Simulation summary

With HSE06 hybrid DFT, we obtain for YIr2O6 (P-31m) (remark: other calculations of this phase find no net moment) a net magnetic moment of 3.00 μB/formula unit.

Calculations on GdAg6In6 (C2/m) with PBE+U yield a magnetic moment per formula unit of 0.00 μB.

With r2SCAN meta-GGA, we obtain for Sn2Ga2Ca3 (Immm) a net moment per formula unit of 0.00 μB.

With r2SCAN+rVV10, we obtain for CrTeBr (P3m1) a magnetic moment of 3.0 μB/formula unit.

With r2SCAN meta-GGA, we obtain for Bi2Sr4O (I4mm) a total magnetic moment of 0.00 μB/formula unit.

With PBEsol+SOC, we obtain for NiYScSiO6 (R3) (remark: another spin order may be lower) a total magnetic moment of 2.00 μB/formula unit.

With r2SCAN meta-GGA, we obtain for AlGaNi2CoFeTi2 (Pmm2) (remark: another spin order may be lower) a magnetic moment of 3.00 μB/formula unit.

With r2SCAN meta-GGA, we obtain for Fe3Ti3GeAs2 (P-62m) a total spin moment of 0.00 μB per formula unit.

With r2SCAN meta-GGA, we obtain for MgVSe2 (R-3m) a total spin moment of 0.00 μB/formula unit.

Calculations on RuHf3Ba4O12 (P4/mmm) with r2SCAN meta-GGA (remark: another spin order may be lower) yield a net magnetic moment of 2.20 μB/formula unit.

With r2SCAN+rVV10, we obtain for CdCu2SiTe2Se2 (Fmm2) a total spin moment per formula unit of 0.00 μB.

With r2SCAN meta-GGA, we obtain for MgCs2F4 (I4/mmm) a total spin moment of 0.00 μB/formula unit.

With DFT (PBEsol), we obtain for Ni2FeSb (Fm-3m) (remark: not the ground state) a net magnetic moment per formula unit of 3.17 μB.

Calculations on V2WIr3 (P4/mmm) with r2SCAN meta-GGA yield a magnetic moment of 0.00 μB/formula unit.

Calculations on Nb3B2 (P-3m1) with r2SCAN+rVV10 yield a total magnetic moment of 0.00 μB/formula unit.

With r2SCAN meta-GGA, we obtain for Co2NiSi2 (P3m1) (remark: another spin order may be lower) a magnetic moment of 1.49 μB per formula unit.

Calculations on CoTi4S8 (C2/m) with r2SCAN meta-GGA (remark: the magnetic order is undecided) yield a magnetic moment per formula unit of 1.46 μB.

With r2SCAN+U+rVV10, we obtain for Rb2HgFeBr6 (C2/m) a magnetic moment of 0.00 μB per formula unit.

Calculations on Co10VNb (C2/m) with r2SCAN+rVV10 (remark: doubtful; another spin order may be lower) yield a total magnetic moment of 12.85 μB per formula unit.

Calculations on Rb2NaCu2F7 (I4/mmm) with r2SCAN meta-GGA yield a magnetic moment of 0.00 μB/formula unit.

Calculations on Co6TiSi5 (Cmmm) with DFT (PBEsol) (remark: another spin order may be lower) yield a net moment of 0.80 μB/formula unit.

With r2SCAN meta-GGA, we obtain for Al2ZnS4 (I-4) a total spin moment per formula unit of 0.00 μB.

Calculations on CoTeO (P4/nmm) with r2SCAN meta-GGA (remark: another spin order may be lower) yield a net magnetic moment of 2.82 μB per formula unit.

With DFT (PBEsol), we obtain for Co2Y2La (C2/m) a total spin moment of 0.00 μB per formula unit.

Calculations on AlMn (Pm-3m) with M06-SX (remark: another spin order may be lower) yield a total spin moment of 3.69 μB per formula unit.

With TASK, we obtain for In3Au2Co6Pd (P3m1) (remark: another spin order may be lower) a magnetic moment per formula unit of 11.39 μB.

Calculations on Pd4Fe2GeSi (P4/mmm) with DFT-LDA (remark: not the ground state) yield a total spin moment of 5.43 μB/formula unit.

With r2SCAN meta-GGA, we obtain for C15 Ir2Ca (Fd-3m) a magnetic moment of 0.4 μB/formula unit.

With r2SCAN meta-GGA, we obtain for LiFe4Ni15 (P4/mmm) a total spin moment of 22.46 μB/formula unit.

Calculations on Al2Co3V (P4/mmm) with r2SCAN meta-GGA (remark: other calculations of this phase find no net moment) yield a total spin moment of 2.29 μB per formula unit.

Calculations on HfZrO2S2 (P21) with r2SCAN meta-GGA yield a total spin moment of 0.00 μB/formula unit.

Calculations on AgMg3Sb3 (P-6m2) with r2SCAN+rVV10 yield a magnetic moment of 0.00 μB/formula unit.